First-principles data

1. Rb2CeSnS4 in P2/m: r²SCAN+rVV10 n(Rb 4p) per atom summed over filled states 6.0, occupied Rb 4p band centre relative to the VBM -11.22 eV, n(Ce 5d) per atom summed over filled states 2.1, n(Ce 4f) per atom summed over filled states 1.0, occupied Ce 4f band centre relative to the VBM -1.38 eV, n(Sn 5s) per atom summed over filled states 1.8